Task: estimate the HSE06 hybrid DFT result for AgInTe2 (Pna21).
Answer: calculated minimum vertical gap between the valence and conduction bands 1.07 eV, calculated electronic band gap E_g with SOC included 0.82 eV and calculated smallest direct gap including spin–orbit coupling (SOC) 0.82 eV
Experimentally, AgInTe2 (I-42d) has a smallest direct gap of 1.12 eV (300 K, absorption) and a band gap of 1.0 eV (bulk).

Task: estimate the r²SCAN+rVV10 result for orthorhombic AgNpSe₃Tl (Cmcm).
Answer: electric field gradient (EFG) V_zz at thallium nuclei 3.43 ×10²¹ V/m², η of the EFG at Tl 0.90, electric field gradient (EFG) V_zz at silver nuclei -4.21 ×10²¹ V/m² and η of the EFG at Ag 0.00